Calculated properties

## InCuBa [P-6m2]
DFT (r2SCAN) results
in-plane ρ0 × λ (⊥ c): 16.53 10⁻¹⁶ Ω m²
c-axis resistivity scaling figure of merit (ρ0λ): 12.84 10⁻¹⁶ Ω m²